| crystal | space group | theory | result |
|---|---|---|---|
| Bi2MgO5 | P2_1/c | r²SCAN | cell volume V (32 atoms) 468.5 Å³ |
| Ca2Y6Ga3Si | I4mm | r²SCAN+SOC | unit cell volume 661.0 Å³; number of formula units Z 2 |